DFT results

| crystal | space group | functional | result |
|---|---|---|---|
| HfTi<sub>2</sub>Te<sub>6</sub> | P-31c | rev-vdW-DF2 | volume of the conventional unit cell 497.1 Å³; number of formula units Z 2; volume per atom 27.62 Å³ |
| Fe<sub>3</sub>Al | Fm-3m | vdW-DF-cx | volume of the conventional unit cell (16 atoms) 183.0 Å³; volume per atom 11.44 Å³ |
| CsPb<sub>2</sub>Cl<sub>5</sub> | Immm | r²SCAN | volume of the conventional unit cell (16 atoms) 501.1 Å³ |
| CsLiZrBr<sub>4</sub>Cl<sub>2</sub> | C2 | PET-MAD-S 1.6 (machine-learned potential) | volume of the conventional unit cell (Z = 2) 641.5 Å³ |